{"compound": "CoCsF6Rh", "space_group": "Imma, No. 74", "method": "HSE", "sizes of the largest moments within atomic spheres (Co) [μB]": 2.63}
{"compound": "CaCd2Rb2Te4", "space_group": "C2/m, No. 12", "method": "r2SCAN+rVV10", "mean Bader basin volume (Rb) [Å³]": 30.1, "mean Bader basin volume (Ca) [Å³]": 15.0, "mean Bader basin volume (Cd) [Å³]": 22.8, "mean Bader basin volume (Te) [Å³]": 49.6}
{"compound": "C2Ge2NbTa3", "space_group": "P3m1, No. 156", "method": "r²SCAN", "interband ε2 (3 eV)": 19, "interband ε2 (5 eV)": 11}
{"compound": "AuSe3SnY", "space_group": "Pnma, No. 62", "method": "r2SCAN+rVV10 shifted to the HSE06 gap", "theoretical onset above band gap [eV]": 1.07, "onset of direct absorption at 10 per μm [eV]": 1.82, "direct absorption at 589 nm [per μm]": 18, "efficiency of an ideal solar cell 0.5 μm thick by direct absorption [%]": 6.0}
{"compound": "OsF6", "space_group": "Pnma", "method": "r2SCAN+rVV10", "vibrational free energy (50 K) [meV/atom]": 56, "vibrational free energy (100 K) [meV/atom]": 52, "vibrational free energy (200 K) [meV/atom]": 37, "vibrational free energy (298 K) [meV/atom]": 13, "vibrational free energy (600 K) [meV/atom]": -99, "vibrational free energy (1000 K) [meV/atom]": -302}
{"compound": "Ge2LaPtSi", "space_group": "I4mm, No. 107", "method": "GGA-PBEsol", "lowest optical phonon at the zone centre (negative if imaginary) [cm⁻¹]": 89.68}
{"compound": "FeSeTe", "space_group": "Pmn21, No. 31", "method": "r²SCAN", "nearest neighbours (Fe–Se) [Å]": 2.53, "nearest neighbours (Te–Se) [Å]": 2.65}
{"compound": "AlMg2P2Ru5", "space_group": "P4/mbm, No. 127", "method": "r²SCAN", "mean Bader charge (Mg) [e]": 1.64, "mean Bader charge (Ru) [e]": -0.86, "mean Bader charge (Al) [e]": 1.73, "mean Bader charge (P) [e]": -0.35}
{"compound": "Cl7Mo2O2Tl", "space_group": "Pmmn, No. 59", "method": "r2SCAN+U+rVV10", "elastic constant (C11) [GPa]": 32.2, "elastic constant (C12) [GPa]": 11.0, "elastic constant (C13) [GPa]": 11.7, "elastic constant (C22) [GPa]": 35.1, "elastic constant (C23) [GPa]": 8.7, "elastic constant (C33) [GPa]": 20.2}
{"compound": "MgCN2(01-12) (R-3m)/FeF2(110) (P42/mnm) heterostructure", "method": "r2SCAN+rVV10 with HSE06 band edges", "valence offset (film less substrate) [eV]": -0.94, "conduction offset (film less substrate) [eV]": 0.38}
{"compound": "MnZn3Zr2", "space_group": "R-3m, No. 166", "method": "r²SCAN", "states at the Fermi level [per eV per atom]": 0.83}
{"compound": "sternbergite (AgFe2S3)", "method": "r²SCAN", "rms displacement along one axis at 298 K (Ag) [Å]": 0.163, "rms displacement along one axis at 298 K (Fe) [Å]": 0.115, "rms displacement along one axis at 298 K (S) [Å]": 0.124}
{"compound": "Ge5Si3", "space_group": "R3m, No. 160", "system": "+2.4% uniaxial strain along [11-20], other dimensions held", "method": "HSE", "mean distance to the nearest neighbour [Å]": 2.414, "shortest distance from Si to its first shell of neighbours [Å]": 2.408, "longest distance from Si to its first shell of neighbours [Å]": 2.444}
{"compound": "Pd3Sn(100) (Pm-3m)/LaAsTe(001) (Pnma) interface", "method": "r2SCAN+rVV10 with HSE06 band edges", "remark": "this method failed a lab check: a barrier's change between two metals on one substrate", "electron barrier [eV]": 0.14}
{"compound": "SrCa3Ge2", "space_group": "Pmc21", "system": "interstitial Ca", "method": "r2SCAN with HSE06 band edges", "remark": "further charges may be stable", "transition level above valence band (+2/+1) [eV]": 0.79, "transition level below conduction band (+2/+1) [eV]": 0.02, "transition level above valence band (+1/0) [eV]": 0.81, "transition level below conduction band (+1/0) [eV]": 0.01}
{"compound": "full-Heusler Fe2GeTi", "space_group": "Fm-3m, No. 225", "system": "at 300 K", "method": "r²SCAN", "lattice thermal conductivity [W/(m K)]": 45, "isotopically pure lattice thermal conductivity [W/(m K)]": 58, "lattice thermal conductivity in 100 nm grains [W/(m K)]": 29, "lattice thermal diffusivity [mm²/s]": 14, "isochoric heat capacity [MJ/(m³ K)]": 3.10, "heat capacity weighted anharmonic linewidth percent of frequency": 0.17}
{"compound": "Cl12Li2Sr5", "space_group": "C2/m, No. 12", "method": "r2SCAN+rVV10", "nearest neighbours (Li–Cl) [Å]": 2.44, "nearest neighbours (Sr–Cl) [Å]": 2.79}
{"compound": "Ga5MgO8", "space_group": "F-43m, No. 216", "method": "r²SCAN", "colour CIELAB (L*)": 30, "colour CIELAB (a*)": 34, "colour CIELAB (b*)": 12, "colour CIELAB (C*)": 36}
{"compound": "CrSTe", "space_group": "R-3m, No. 166", "method": "r2SCAN+rVV10", "nearest neighbours (Cr–S) [Å]": 2.32, "nearest neighbours (Cr–Te) [Å]": 2.78}
{"compound": "O12TeY6", "space_group": "R-3, No. 148", "system": "temperature: 300", "method": "Boltzmann equation in r2SCAN", "mean lattice thermal conductivity in r2SCAN at 300 K [W/(m K)]": 6.42, "lattice thermal conductivity in its worst direction at 300 K by the Boltzmann equation in r2SCAN [W/(m K)]": 5.83, "ratio of the best direction's lattice thermal conductivity to the worst's at 300 K by the Boltzmann equation in r2SCAN": 1.31, "mean width of the phonons, as a share of their frequency, at 300 K by the Boltzmann equation in r2SCAN [%]": 1.65, "share of the lattice thermal conductivity that is tunnelling between modes at 300 K by the Boltzmann equation in r2SCAN [%]": 6.59}
{"compound": "BaCrIO6", "space_group": "P312", "method": "HSE", "theoretical least direct gap [eV]": 3.67, "theoretical band gap with spin-orbit coupling [eV]": 3.55}
{"compound": "BiGaO3(100) (Pcca)/TaON(100) (P21/c) heterostructure, coincidence cell 2", "method": "r2SCAN+rVV10 with HSE06 band edges", "valence offset (film less substrate) [eV]": -0.468, "conduction offset (film less substrate) [eV]": -0.604}
{"compound": "Br6RuTi", "space_group": "P-31m, No. 162", "system": "+1% biaxial strain in the (0001) plane, other dimensions held", "method": "r2SCAN+rVV10", "energy relative to the unstrained cell [meV/atom]": 0.281, "mean in-plane stress, positive in tension [GPa]": 0.305}
{"compound": "N2PtY2", "space_group": "I4/mmm, No. 139", "method": "r²SCAN", "highest mode slope [cm-1/GPa]": 4.0, "highest mode Gruneisen parameter": 1.01, "least Gruneisen parameter of modes from 50 cm-1": 1.01, "bulk modulus [GPa]": 162}